Simulation summary

ordered K0.5Na0.5F (No. 227) by r2SCAN -> D_calc 2.72 g cm⁻³, E_hull (compound itself excluded from the hull) 39 meV atom⁻¹, cohesion energy 3.82 eV per atom
Li2GeMoO6 (No. 146) by r2SCAN -> D_calc 4.53 g cm⁻³, E_hull (compound itself excluded from the hull) 106 meV atom⁻¹, cohesion energy 5.04 eV per atom
NbOBrCl (No. 5) by r2SCAN+rVV10 -> D_calc 4.27 g cm⁻³, cohesion energy 5.05 eV per atom
ScCrI6 (No. 146) by r2SCAN+rVV10 -> D_calc 4.94 g cm⁻³, E_hull (compound itself excluded from the hull) 12 meV atom⁻¹, cohesion energy 3.11 eV per atom